Calculations on Al3Ag7 (C2/m) with GGA-PBEsol yield a unit cell volume of 322.4 Å³ and a number of atoms in the cell of 20. With r²SCAN, we obtain for Ir3La (R-3m) a unit cell volume (hexagonal axes, 36 atoms) of 667.4 Å³. Calculations on Fe2Cs4O5 (C2/c) with r2SCAN+U+rVV10 yield a unit cell volume of 968.9 Å³ and a number of formula units Z of 4. With GGA-PBE, we obtain for ZrSi3C2Ge2 (Cm) a unit cell volume (Z = 2) of 242.6 Å³. With r2SCAN+rVV10, we obtain for Ti4CoTe4 (Ibam) a unit cell volume of 908.3 Å³ and a number of formula units Z of 4. With r²SCAN, we obtain for Zr2PtCo3Ge4 (P-4m2) a unit cell volume (Z = 1) of 150.0 Å³. Calculations on orthorhombic Ag2SO4 (Fddd) with r²SCAN yield a unit cell volume (56 atoms) of 763.7 Å³. Calculations on AlMnSi (I4mm) with r²SCAN yield a unit cell volume (42 atoms) of 503.6 Å³ and a volume per atom of 11.99 Å³. Calculations on rock-salt MnO (Fm-3m) with MS2 yield a unit cell volume of 85.68 Å³ and a number of formula units Z of 4. With HSE, we obtain for wakefieldite (VYO4) a unit cell volume of 318.0 Å³ and a number of formula units Z of 4. Calculations on Hf2S3 (R-3m) with SCAN+rVV10 yield a unit cell volume (hexagonal axes) of 298.3 Å³ and a number of atoms in the cell of 15. With vdW-DF3-opt2, we obtain for SrMg2F6 (P-31m) a unit cell volume of 123.8 Å³ and a number of atoms in the cell of 9. With GGA-PBEsol, we obtain for BaClBr (P4/nmm) a unit cell volume of 203.5 Å³, a number of atoms in the cell of 6 and a volume per atom of 33.91 Å³. Calculations on GaCdZnNaO4 (I-4) with WC (remark: doubtful: it relaxed to a cell whose proportions differ from the given one's by over 8%) yield a unit cell volume of 212.0 Å³ and a number of atoms in the cell of 16. With r2SCAN+rVV10, we obtain for LiCuCl2 (C2/m) a unit cell volume of 148.6 Å³ and a number of formula units Z of 2. Calculations on La4PdPSe2 (P2/m) with HISS yield a unit cell volume of 225.7 Å³ and a number of atoms in the cell of 8.